Computed values

Crystal & Space group & Method & Result \\
\hline
MgFe$_{4}$Ge$_{6}$ & I$\bar{4}$2m, no. 121 & r²SCAN & mean Bader charge on magnesium atoms 1.60 e; mean Bader charge on iron atoms -0.15 e; mean Bader charge on germanium atoms -0.16 e \\
YMg$_{2}$Zn & F$\bar{4}$3m, no. 216 & r²SCAN & mean Bader charge on yttrium atoms 1.18 e; mean Bader charge on magnesium atoms 0.53 e; mean Bader charge on zinc atoms -2.24 e \\
Fr$_{2}$YbCl$_{4}$ & I4/mmm, no. 139 & r2SCAN+rVV10 & mean Bader charge on francium atoms 0.88 e; mean Bader charge on ytterbium atoms 1.59 e; mean Bader charge on chlorine atoms -0.84 e \\
MgNbAu$_{2}$ & P4/mmm, no. 123 & r²SCAN & mean Bader charge on magnesium atoms 1.59 e; mean Bader charge on niobium atoms 1.11 e; mean Bader charge on gold atoms -1.35 e \\
Ag2TeS & P1 & r²SCAN & mean Bader charge on silver atoms 0.27 e; mean Bader charge on tellurium atoms 0.13 e; mean Bader charge on sulfur atoms -0.67 e \\
Li4HfRuO6 & C2 & r²SCAN & mean Bader charge on lithium atoms 0.90 e; mean Bader charge on hafnium atoms 2.63 e; mean Bader charge on ruthenium atoms 1.74 e; mean Bader charge on oxygen atoms -1.33 e \\
Cs$_{3}$(O$_{2}$)$_{2}$ & Fdd2, no. 43 & r2SCAN+rVV10 & mean Bader charge on cesium atoms 0.84 e; mean Bader charge on oxygen atoms -0.63 e \\
EuMg$_{5}$Bi$_{2}$Sb$_{2}$ & P$\bar{3}$m1, no. 164 & r2SCAN+rVV10 & mean Bader charge on europium atoms 1.35 e; mean Bader charge on magnesium atoms 1.54 e; mean Bader charge on bismuth atoms -2.29 e; mean Bader charge on antimony atoms -2.24 e \\